[MEAM (force field)] orthorhombic Co4Pd3 [No. 71] (remark: doubtful: it relaxed to a cell whose proportions differ from the given one's by over 8%): unit cell volume = 178.7 Å³, number of atoms in the cell = 14
[DFT-PBEsol] Ge4Si [I4/mmm]: unit-cell volume = 181.4 Å³, number of formula units Z = 2, volume per atom = 18.14 Å³